Within r²SCAN, the Sc8C4N (10-11) surface (space group R-3m) (top layer a half-occupied layer of Sc, then C2N, 4 Sc and 2 C) is found to have an electron work function of 3.1 eV.